DFT results

[DFT (r2SCAN)] Pt6SnTa (No. 123): E_above_hull = 29 meV/atom, cohesive energy (E_coh) = 6.22 eV per atom, density of states at the Fermi energy = 0.47 per eV per atom, γ_bare = 8.88 mJ/(mol K²), mass density = 19.03 g/cm³, formation energy E_f calculated with spin–orbit coupling (SOC) = -0.525 eV per atom